DFT results

Within r²SCAN+SOC, cubic CuHfNi4 in F-43m is found to have a unit-cell volume of 292.1 Å³ and a number of atoms in the cell of 24. Within DFT (PBEsol), rhombohedral C3N4Ti8 in R-3m is found to have a unit-cell volume (hexagonal axes) of 456.8 Å³, a number of atoms in the cell of 45 and a volume per atom of 10.15 Å³. Within PET-OMat-S (machine-learned potential), tetragonal Cl5Cs3Zn in I4/mcm is found to have a unit-cell volume (Z = 4) of 1321 Å³. Within DFT-LDA, trigonal Al2N3Sc in P3m1 is found to have a unit-cell volume (6 atoms) of 68.28 Å³ and a volume per atom of 11.38 Å³. L10 NiPt in P4/mmm was studied in MACE-MPA-0 (machine-learned potential), where its unit-cell volume equals 26.79 Å³ and its number of atoms in the cell equals 2. orthorhombic C2CaIr2 in Fddd was studied in DFT (PBEsol), where its unit-cell volume equals 550.9 Å³ and its number of atoms in the cell equals 40. tetragonal CsP2RbSr2 in P4mm was studied in HSE06 hybrid DFT, where its unit-cell volume equals 229.8 Å³ and its number of formula units Z equals 1. Within r²SCAN+U, monoclinic CuNiO2 in C2/m is found to have a unit-cell volume (Z = 2) of 77.04 Å³. Within rev-vdW-DF2, rhombohedral HI2Sr2 in R3m is found to have a unit-cell volume (hexagonal axes, 15 atoms) of 553.2 Å³. Within BEEF-vdW, tetragonal C2Sr in P4_2/mnm is found to have a unit-cell volume of 126.4 Å³ and a number of formula units Z of 2. Within PBE+D3(BJ), monoclinic PTe2TiZr in C2/m is found to have a unit-cell volume (20 atoms) of 447.3 Å³ and a volume per atom of 22.36 Å³. monoclinic C7H4BrNS in P2_1 was studied in rVV10, where its unit-cell volume equals 345.7 Å³ and its number of formula units Z equals 2.